Computed values

We ran r²SCAN on H at an interstitial site in Re8Al7Si9 (space group P4mm, tetragonal) and found that its H–host binding energy for a single guest atom is -1.65 eV, its volume change on inserting one H atom is 4.6 Å³ and its change in total magnetization of the cell upon insertion of one H atom is 0.00 μB.
When H at an interstitial site in chalcopyrite AgGaTe2 is calculated with r2SCAN+rVV10 (remark: in a cell of 8 atoms, may include the filling of a band), the H–host binding energy for a single guest atom is -1.39 eV.